NaLuP2O6 (R3) was studied in r2SCAN+D3(BJ)-ATM, where its lowest optical-branch frequency at the BZ center (negative for an imaginary mode) equals 106.2 1/cm, its mean clamped-ion dielectric constant equals 3.590 and its n_avg (long-wavelength limit, mean over directions) equals 1.895.
Within optB88-vdW, Y2RuAgC (P4/mmm) is found to have a lowest optical-branch frequency at the BZ center (negative for an imaginary mode) of 49.99 1/cm.
Within PET-MAD-S 1.6+D3(BJ) (machine-learned potential), HgZn3S3Te (R3m) (+1.6% uniaxial strain along [1-100]) is found to have a lowest optical-branch frequency at the BZ center (negative for an imaginary mode) of 16.84 1/cm.
CaLaPd2As2 (P-3m1) was studied in PET-OMat-S (machine-learned potential), where its lowest optical-branch frequency at the BZ center (negative for an imaginary mode) equals 64.37 1/cm.
Within HSE06, MoWO6 (P4/n) is found to have a lowest optical-branch frequency at the BZ center (negative for an imaginary mode) of -225.0 1/cm.
TaNb3AsBi3 (Pmm2) (+2.4% uniaxial strain along [010], other dimensions held) was studied in PBEsol, where its lowest optical-branch frequency at the BZ center (negative for an imaginary mode) equals 41.74 1/cm.
Within PBEsol, Co4Al3Ge (P4/mmm) is found to have a lowest optical-branch frequency at the BZ center (negative for an imaginary mode) of 106.8 1/cm.
Within PBEsol, Hf2ZrIn3 (Cmmm) is found to have a lowest optical-branch frequency at the BZ center (negative for an imaginary mode) of 105.3 1/cm.